DFT results

* Y3Os8B6 (Fmmm): r²SCAN density 13.3 g/cm³
* AgScTe2 (P-42_1m): r²SCAN+rVV10 density 6.42 g/cm³, energy above competing phases 18 meV/atom, cohesive energy 4.01 eV/atom
* Ra2CeOsO6 (Fm-3m): r²SCAN+U density 9.35 g/cm³, energy above competing phases -51 meV/atom
* TaWMn4AlSn (R3m): r²SCAN density 9.91 g/cm³, energy above competing phases 107 meV/atom, cohesive energy 4.49 eV/atom, states at Fermi level 0.38 per eV per atom
* ordered Mg0.5Zn0.5Br2 (I4_1cd): r²SCAN density 3.47 g/cm³, energy above competing phases 45 meV/atom, cohesive energy 2.75 eV/atom
* ordered SnS0.4Te0.6 (R-3m): r²SCAN density 5.966 g/cm³, mean distance to the nearest neighbour 3.032 Å, lattice constant a 4.355 Å, lattice constant c 52.90 Å, mean distance from the Sn site to its 6 nearest neighbours 3.075 Å
* CaYAlO4 (I4mm): r²SCAN density 4.68 g/cm³, energy above competing phases 16 meV/atom, cohesive energy 6.52 eV/atom
* Sr3VSb3 (I-4m2): r²SCAN density 4.56 g/cm³, energy above competing phases 179 meV/atom, cohesive energy 3.38 eV/atom, states at Fermi level 0.50 per eV per atom
* V3As2Se3 (P1): r²SCAN+rVV10 density 5.60 g/cm³, energy above competing phases 126 meV/atom, cohesive energy 4.33 eV/atom
* amorphous Sn68Al18In14 oxide: r²SCAN+rVV10 (remark: a learned potential made the glass) density 6.194 g/cm³, Young's modulus 133.427 GPa, mean coordination of the cations 5.684, mean bond length 2.047 Å, formation energy -1.976 eV/atom
* Ge2S3F2 (C222_1): r²SCAN+rVV10 density 3.27 g/cm³, energy above competing phases 17 meV/atom, cohesive energy 3.89 eV/atom
* RuOsSi2 (Fm-3m): r²SCAN density 11.53 g/cm³, energy above competing phases 22 meV/atom, cohesive energy 6.44 eV/atom, states at Fermi level 0.12 per eV per atom
* V3Zn2N (P4_132): r²SCAN density 7.13 g/cm³, energy above competing phases -40 meV/atom, cohesive energy 4.27 eV/atom, states at Fermi level 0.27 per eV per atom
* RuWO4 (P-42_1m): r²SCAN+rVV10 density 8.98 g/cm³, cohesive energy 6.22 eV/atom
* amorphous Ge34As30Te22Se14: r²SCAN+rVV10 (remark: a learned potential made the glass) density 5.09 g/cm³
* Sr5Nb5O17 (Pnnm): HSE density 5.27 g/cm³, energy above competing phases 5 meV/atom
* Np2Te5 (P4_2/nmc): GGA-PBEsol density 9.564 g/cm³, mean distance to the nearest neighbour 2.993 Å, lattice constant a 5.933 Å, lattice constant c 10.97 Å, mean distance from the Te site to its first shell of neighbours 3.151 Å
* amorphous Zr62Ti38: r²SCAN (remark: a learned potential made the glass; some cells are partly ordered) density 5.90 g/cm³
* Sc4InSe6 (Cmcm): r²SCAN density 4.94 g/cm³, energy above competing phases 114 meV/atom, cohesive energy 4.74 eV/atom, states at Fermi level 0.28 per eV per atom
* amorphous Si54Al31Zr8Ca7 oxynitride with 48% N: r²SCAN+rVV10 (remark: a learned potential made the glass) density 3.129 g/cm³, Young's modulus 152.308 GPa, mean coordination of the cations 4.402, mean bond length 1.875 Å, formation energy -2.170 eV/atom
* amorphous Sb47Se33Te20: r²SCAN+rVV10 (remark: a learned potential made the glass) density 5.614 g/cm³, Young's modulus 21.780 GPa, mean coordination 2.607, mean bond length 2.766 Å, formation energy -0.092 eV/atom
* Zr4PbGe (Imma): r²SCAN density 8.117 g/cm³, mean distance to the nearest neighbour 2.871 Å, lattice constant a 5.742 Å, lattice constant b 5.782 Å, lattice constant c 15.89 Å, mean distance from the Pb site to its 9 nearest neighbours 2.985 Å
* amorphous Hf0.58Zr0.42O2: r²SCAN+rVV10 (remark: a learned potential made the glass) density 7.75 g/cm³
* Ca2AgSn (Fm-3m): r²SCAN (remark: elastically unstable) density 4.81 g/cm³